DFT results

HfZrO4 [Pc], Mg on Hf's site next to a vacancy of O, an ordered alloy; HSE (remark: shallow levels aren't counted); lower limit of the stable charge-state range -4 e
C22H16CuN10O6 [P-1]; r2SCAN+rVV10; hole eff. mass (5° from [11̄0]) 25 mₑ